Computed values

crystal	symmetry	theory	remark	result
Ti$_9$Pt$_7$N$_2$	Pm-3m	r²SCAN	-	unit cell volume (Z = 2) 517.0 Å³; volume per atom 14.36 Å³
TiMo	Cmmm	PET-OMAD-S (machine-learned potential)	-	unit cell volume (4 atoms) 61.48 Å³
wurtzite copper monochloride	P6$_3$mc	PW91	-	unit cell volume 79.64 Å³; number of atoms in the cell 4
Ag$_2$HgSI$_2$	Cmc2$_1$	HSE06	-	unit cell volume (Z = 4) 781.2 Å³
In2Cu2Sn3	I4/mmm	r²SCAN	-	unit cell volume (14 atoms) 304.3 Å³
CoPdAu2In	P3m1	PBEsol	not the ground state	unit cell volume (Z = 1) 87.77 Å³; volume per atom 17.55 Å³
β-FeB	Pnma	PBE	-	unit cell volume (Z = 4) 63.55 Å³
Ti$_3$NiPt$_3$Bi$_4$	Cm	HSE06	-	unit cell volume 477.6 Å³; number of atoms in the cell 22